DFT results

According to the RPA on formation and cohesion (on PBEsol's orbitals), RbY2SbS5 (Cmc21) has a RPA energy of formation ΔEf of -1.67 eV atom⁻¹ and an atomisation energy per atom within the random phase approximation (RPA) of 4.44 eV atom⁻¹.
At the the RPA on formation and cohesion (on PBEsol's orbitals) level, tetragonal CaNi2P2 (I4/mmm) shows a RPA energy of formation ΔEf of -0.82 eV atom⁻¹.
At the the RPA on formation and cohesion (on PBEsol's orbitals) level, CdI2-type PdTe2 shows a RPA energy of formation ΔEf of -0.35 eV atom⁻¹ and an atomisation energy per atom within the random phase approximation (RPA) of 2.96 eV atom⁻¹. Measurements on PdTe2 (P-3m1) find a formation enthalpy of -75.75 kJ/mol (298.15 K, solution calorimetry).
According to the RPA on formation and cohesion (on PBEsol's orbitals), tetragonal Si3Zr5 (I4/mcm) (remark: from hcp Zr) has a RPA energy of formation ΔEf of -0.82 eV atom⁻¹. In experiments on Si3Zr5 (P63/mcm), the formation enthalpy is -0.7952 eV/atom (298 K).
At the the RPA on formation and cohesion (on PBEsol's orbitals) level, tetragonal AsBaCa (I4/mmm) shows a RPA energy of formation ΔEf of -1.08 eV atom⁻¹ and an atomisation energy per atom within the random phase approximation (RPA) of 3.12 eV atom⁻¹.
According to the RPA on formation and cohesion (on PBEsol's orbitals), tetragonal AlNi2Zn (P4/mmm) has a RPA energy of formation ΔEf of -0.44 eV atom⁻¹.
At the the RPA on formation and cohesion (on PBEsol's orbitals) level, YScPt2 (Pmn21) shows a RPA energy of formation ΔEf of -1.27 eV atom⁻¹.
According to the RPA on formation and cohesion (on PBE's orbitals), rock-salt LaN (Fm-3m) has a RPA energy of formation ΔEf of -1.35 eV atom⁻¹. In the lab, it shows a formation enthalpy of -299.4 kJ/mol (298 K).
At the the RPA on formation and cohesion (on PBEsol's orbitals) level, A15 GeMo3 shows a RPA energy of formation ΔEf of -0.18 eV atom⁻¹ and an atomisation energy per atom within the random phase approximation (RPA) of 5.91 eV atom⁻¹. Experimentally, it has a formation enthalpy of -21 kJ/mol.
According to the RPA on formation and cohesion (on PBEsol's orbitals), BaCdSn (P63/mmc) (remark: from white Sn) has a RPA energy of formation ΔEf of -0.63 eV atom⁻¹.
According to the RPA on formation and cohesion (on PBEsol's orbitals), triclinic CaGeO5Zr (P-1) (remark: from hcp Zr) has a RPA energy of formation ΔEf of -2.94 eV atom⁻¹.
According to the RPA on formation and cohesion (on PBE's orbitals), tetragonal CsN3 (I4/mcm) has a RPA energy of formation ΔEf of -0.03 eV atom⁻¹ and an atomisation energy per atom within the random phase approximation (RPA) of 3.81 eV atom⁻¹. Experimentally, it has a formation enthalpy of -2.4 kcal/mol (298 K).
According to the RPA on formation and cohesion (on PBEsol's orbitals), rhodarsenide (AsRh2) (remark: from grey As) has a RPA energy of formation ΔEf of -0.41 eV atom⁻¹.